With r2SCAN+U, we obtain for åkermanite-type Ba2CoGe2O7 (at 300 K) a frequency at which the normalised accumulated lattice thermal conductivity reaches 50% of 38 cm^-1 and a frequency at which the normalised accumulated lattice thermal conductivity reaches 90% of 201 cm^-1.

Calculations on CsPrZnTe3 (Cmcm, No. 63) (at 300 K) with r2SCAN+rVV10 yield a frequency at which the normalised accumulated lattice thermal conductivity reaches 50% of 30 cm^-1 and a frequency at which the normalised accumulated lattice thermal conductivity reaches 90% of 88 cm^-1.

With r2SCAN meta-GGA, we obtain for alpha-Sn (Fd-3m, No. 227) (at 300 K) a frequency at which the normalised accumulated lattice thermal conductivity reaches 50% of 28 cm^-1 and a frequency at which the normalised accumulated lattice thermal conductivity reaches 90% of 68 cm^-1.

Calculations on La3Ga5ZrO14 (P321) (at 300 K) with r2SCAN meta-GGA yield a frequency at which the normalised accumulated lattice thermal conductivity reaches 50% of 62 cm^-1 and a frequency at which the normalised accumulated lattice thermal conductivity reaches 90% of 284 cm^-1.

With r2SCAN meta-GGA, we obtain for SrBi2O6 (P-31m, No. 162) (at 300 K) a frequency at which the normalised accumulated lattice thermal conductivity reaches 50% of 54 cm^-1 and a frequency at which the normalised accumulated lattice thermal conductivity reaches 90% of 161 cm^-1.

With r2SCAN meta-GGA, we obtain for CuMgAs2O7 (P2_1/c, No. 14) (at 300 K) a frequency at which the normalised accumulated lattice thermal conductivity reaches 50% of 48 cm^-1 and a frequency at which the normalised accumulated lattice thermal conductivity reaches 90% of 198 cm^-1.

Calculations on Li2FeSiO4 (Pmn2_1, No. 31) (at 300 K) with r2SCAN+U yield a frequency at which the normalised accumulated lattice thermal conductivity reaches 50% of 69 cm^-1 and a frequency at which the normalised accumulated lattice thermal conductivity reaches 90% of 182 cm^-1.

Calculations on Zn2SiS4 (I-42m, No. 121) (at 300 K) with r2SCAN meta-GGA yield a frequency at which the normalised accumulated lattice thermal conductivity reaches 50% of 48 cm^-1 and a frequency at which the normalised accumulated lattice thermal conductivity reaches 90% of 79 cm^-1.

With r2SCAN meta-GGA, we obtain for L11 PtCu (at 300 K) a frequency at which the normalised accumulated lattice thermal conductivity reaches 50% of 75 cm^-1 and a frequency at which the normalised accumulated lattice thermal conductivity reaches 90% of 141 cm^-1.

Calculations on MgFeInO4 (Imma, No. 74) (at 300 K) with r2SCAN+U yield a frequency at which the normalised accumulated lattice thermal conductivity reaches 50% of 65 cm^-1 and a frequency at which the normalised accumulated lattice thermal conductivity reaches 90% of 172 cm^-1.

With r2SCAN meta-GGA, we obtain for YAlO3 (Pnma) (at 600 K) a frequency at which the normalised accumulated lattice thermal conductivity reaches 50% of 88 cm^-1 and a frequency at which the normalised accumulated lattice thermal conductivity reaches 90% of 422 cm^-1.

With r2SCAN meta-GGA, we obtain for FeCo2B (Pnma, No. 62) (at 600 K) a frequency at which the normalised accumulated lattice thermal conductivity reaches 50% of 98 cm^-1 and a frequency at which the normalised accumulated lattice thermal conductivity reaches 90% of 210 cm^-1.